Calculated properties

Calculations on a neutral Zr vacancy (V(Zr)) in Zr3IrGa5 (No. 157) (27-atom cell, from the pure elements) with hybrid DFT (HSE06) (remark: doubtful: it includes the strain energy of another functional's geometry) yield an energy of formation of 2.67 eV.
Calculations on In4AlP4Bi (No. 44) with DFT (PBEsol) yield an elastic Debye temperature θ_D of 237.6 K.
With DFT (r2SCAN), we obtain for La6IrAg5 (No. 65) a Fermi-level DOS including spin-orbit effects of 0.86 per eV per atom.
With SevenNet-l3i5 (machine-learned potential), we obtain for Mo2CoAl3 (R-3m) a stiffness matrix element C44 of 92.17 GPa, a ν_VRH of 0.334, a speed of sound (longitudinal, polycrystalline) of 7.220 km s⁻¹, a polycrystalline transverse sound velocity of 3.603 km s⁻¹ and an elastic Debye temperature θ_D of 500.3 K.
With r2SCAN+rVV10, we obtain for alpha-krypton(II) fluoride a formation energy of -0.15 eV per atom. Experiment gives KrF2 (solid) a formation enthalpy of 20 kJ/mol (298 K).
Calculations on TiMo2Pt (No. 131) with AM05 yield an average DOS within approximately ±0.2 eV of the Fermi level of 1.263 states/eV per atom.
Calculations on Te vacancy in BiTeI (P21/m) with DD-RSH-CAM (remark: further charges may be stable) yield a (0/2+) CTL above the VBM of 0.62 eV, a (0/2+) CTL below the CBM of 1.19 eV, a (2-/0) CTL above the VBM of 1.29 eV and a (2-/0) CTL below the CBM of 0.52 eV.
With HSE06+D3(BJ), we obtain for SnSTe (No. 186) (+2% uniaxial strain along [1-100], other dimensions held) a lowest zone-centre optic mode frequency (negative when imaginary) of 30.00 1/cm.